Calculated properties

crystal & space group & theory & remark & result \\
\hline
Na3Fe3PdO8 & R-3m & PET-OMat-S (machine-learned potential) & not the ground state & frequency of the lowest Γ-point optical mode (negative values denote imaginary frequencies) 114.5 1/cm \\
FeN4 & P4/mmm & r2SCAN & - & visible light transmittance of a film 200 nm thick 0.0 %; reflectance at 633 nm 43 %; plasmonic quality factor −ε1/ε2 at 633 nm 0.00; absolute reflectance anisotropy between polarizations at 633 nm 5 points \\